Simulation summary

Q: What does r2SCAN+U give for Sr8Mn8O21 (space group Pmm2)?
A: The volume of the unit cell (37 atoms) is 482.9 Å³.

Task: estimate the DFT-r2SCAN result for HfTaC2 (space group #123).
Answer: unit cell volume (Z = 1) 46.83 Å³ and volume per atom 11.71 Å³